We ran DFT (LDA) on Zn<sub>5</sub>Se<sub>3</sub>STe [No. 8] ((001) biaxial strain, ε = +1%) and found that its E<sub>strained</sub> − E<sub>unstrained</sub> is 1.254 meV/atom and its mean in-plane stress σ<sub>∥</sub> (positive = tensile) is 0.903 GPa.